Simulation summary

We ran r²SCAN on the 121Sb Mössbauer spectrum of TlSbO4 in Cmmm and found that its isomeric shift of Sb referred to InSb is 7.65 mm/s, its e²qQ for Sb is -5.51 mm/s, its antimony electric field gradient (V_zz) is 12.6 ×10²¹ V/m² and its antimony electric field gradient (EFG) asymmetry parameter is 0.60. We ran r2SCAN+rVV10 on the 121Sb Mössbauer spectrum of Ag₂EuSrSb₂ in P3̄m1, trigonal and found that its isomeric shift of Sb referred to InSb is 1.71 mm/s, its e²qQ for Sb is 5.93 mm/s, its antimony electric field gradient (V_zz) is -13.5 ×10²¹ V/m² and its antimony electric field gradient (EFG) asymmetry parameter is 0.00. When the 121Sb Mössbauer spectrum of Ru2ZnSb in Fm-3m is calculated with r²SCAN, the isomeric shift of Sb referred to InSb is 3.68 mm/s and the e²qQ for Sb is 0.00 mm/s. We ran r²SCAN on the 121Sb Mössbauer spectrum of Ba4Sb2O9 in P63/m and found that its isomeric shift of Sb referred to InSb is 7.39 mm/s, its e²qQ for Sb is -3.69 mm/s, its antimony electric field gradient (V_zz) is 8.41 ×10²¹ V/m² and its antimony electric field gradient (EFG) asymmetry parameter is 0.00. We ran r2SCAN+rVV10 on the 121Sb Mössbauer spectrum of RbMg4Sb2As in P4/mmm and found that its isomeric shift of Sb referred to InSb is 0.64 mm/s, its e²qQ for Sb is -1.65 mm/s, its antimony electric field gradient (V_zz) is 3.75 ×10²¹ V/m² and its antimony electric field gradient (EFG) asymmetry parameter is 0.00. We ran r²SCAN on the 121Sb Mössbauer spectrum of Pd9Zn2Sb in P4/mmm and found that its isomeric shift of Sb referred to InSb is 0.28 mm/s, its e²qQ for Sb is -0.53 mm/s, its antimony electric field gradient (V_zz) is 1.21 ×10²¹ V/m² and its antimony electric field gradient (EFG) asymmetry parameter is 0.00. We ran r2SCAN+rVV10 on the 121Sb Mössbauer spectrum of ThSbTe in P4/nmm, tetragonal and found that its isomeric shift of Sb referred to InSb is -0.56 mm/s, its e²qQ for Sb is 11.65 mm/s, its antimony electric field gradient (V_zz) is -26.6 ×10²¹ V/m² and its antimony electric field gradient (EFG) asymmetry parameter is 0.00. We ran r²SCAN on the 121Sb Mössbauer spectrum of Sc₃SbO₇ in C222₁, orthorhombic and found that its isomeric shift of Sb referred to InSb is 8.51 mm/s, its e²qQ for Sb is -5.44 mm/s, its antimony electric field gradient (V_zz) is 12.4 ×10²¹ V/m² and its antimony electric field gradient (EFG) asymmetry parameter is 0.18.